Simulation summary

| crystal | symmetry | theory | remark | result |
|---|---|---|---|---|
| cubic perovskite SrNbO3 | - | PBE | - | unit cell volume 67.07 Å³; number of formula units Z 1 |
| LaCu | Pm-3m, no. 221 | r²SCAN | - | unit-cell volume 48.58 Å³; number of atoms in the cell 2 |
| Sc3Ga2 | P-3m1 | r²SCAN | - | conventional cell volume 108.8 Å³; number of atoms in the cell 5 |
| ordered CdTe0.25S0.5Se0.25 | Cm, no. 8 | Stillinger-Weber (force field) | - | conventional cell volume (16 atoms) 442.6 Å³ |
| CaAuB | P-6m2, no. 187 | r²SCAN | - | unit cell volume (3 atoms) 54.46 Å³ |
| Ga3AlSbAs3 | Pm | GFN1-xTB (tight binding) | - | unit cell volume 196.2 Å³; number of formula units Z 1 |
| VWN2 | Pmm2 | PBE | - | conventional cell volume 38.17 Å³; number of atoms in the cell 4; volume per atom 9.543 Å³ |
| PtPd2Al | P4/mmm, no. 123 | LDA | - | unit cell volume (4 atoms) 56.07 Å³ |
| Cd3Be3S5Te | P3m1, no. 156 | BEEF-vdW | - | unit cell volume 258.2 Å³; number of atoms in the cell 12 |
| Ti2Te3S | C2/m, no. 12 | r2SCAN+rVV10 | - | unit cell volume 619.2 Å³; number of formula units Z 4; volume per atom 25.80 Å³ |
| AlSc2In | Cmcm | r²SCAN | - | cell volume 332.6 Å³; number of formula units Z 4 |
| ordered SrZr0.5Ti0.5O3 | Fm-3m, no. 225 | PBEsol | - | unit cell volume (40 atoms) 515.4 Å³ |
| ZrAs | Fm-3m, no. 225 | r²SCAN | - | volume of the unit cell (8 atoms) 162.6 Å³ |
| BaTaO3 | Pm-3m | r²SCAN | - | unit cell volume 68.51 Å³; number of atoms in the cell 5; volume per atom 13.70 Å³ |
| TiO2-II | Pbcn, no. 60 | r²SCAN | doubtful: two programs disagree under PBEsol | cell volume (12 atoms) 122.6 Å³ |
| RbMnF4 | P4/mbm, no. 127 | r2SCAN+U | - | unit cell volume 195.1 Å³; number of formula units Z 2 |
| MgZr2N3 | I4/mmm, no. 139 | r²SCAN | - | cell volume 139.0 Å³; number of atoms in the cell 12 |
| ordered BeS0.5Se0.5 | P-4m2, no. 115 | PBEsol | - | unit cell volume 61.87 Å³; number of atoms in the cell 4; volume per atom 15.47 Å³ |
| Ta5Ga3 | I4/mcm, no. 140 | r²SCAN | - | volume of the conventional unit cell 531.6 Å³; number of atoms in the cell 32; volume per atom 16.61 Å³ |
| ZnHgSTe | R3m | Stillinger-Weber (force field) | - | unit cell volume (hexagonal axes) 319.3 Å³; number of formula units Z 3; volume per atom 26.61 Å³ |
| Ta2NbV3Mn6 | Cmmm, no. 65 | PBEsol | doubtful: it relaxed to a cell whose proportions differ from the given one's by over 8% | unit cell volume (24 atoms) 304.3 Å³; volume per atom 12.68 Å³ |
| NaLiPbGeCl6 | R3, no. 146 | GAM | - | cell volume (hexagonal axes, Z = 3) 867.5 Å³; volume per atom 28.92 Å³ |
| Na2TaNbO6 | R3 | PBEsol | - | unit cell volume (hexagonal axes) 356.7 Å³; number of formula units Z 3; volume per atom 11.89 Å³ |
| N | P6_3/mmc, no. 194 | MACE-MPA-0+D3(BJ) (machine-learned potential) | - | volume of the unit cell 104.4 Å³; number of atoms in the cell 4 |